PBEsol gives Na2ZnO2 [I4/mmm, no. 139] a CBM effective mass of 0.48 m₀. r2SCAN with HSE06 band edges predicts that the Cu self-interstitial in La3Cu3Sb4 [I-43d, no. 220] (in the growth that favours it most) has a formation energy (charge +1, Fermi level at VBM) of 1.01 eV and a formation energy (charge 0, Fermi level at VBM) of 1.54 eV. r2SCAN+U gives Sr4CoIr3O12 [P-1, no. 2] a stiffness matrix element C25 of -2.6 GPa, a stiffness matrix element C34 of -10.7 GPa, a stiffness matrix element C35 of -1.8 GPa and a stiffness matrix element C36 of 2.4 GPa. r2SCAN predicts that LiRuIn2 [Fm-3m, no. 225] has an interband contribution to ε2 at 0.5 eV of 40, an interband contribution to ε2 at 0.75 eV of 36, an interband contribution to ε2 at 1 eV of 20, an interband contribution to ε2 at 1.25 eV of 18, an interband contribution to ε2 at 1.5 eV of 18 and an interband contribution to ε2 at 2 eV of 13.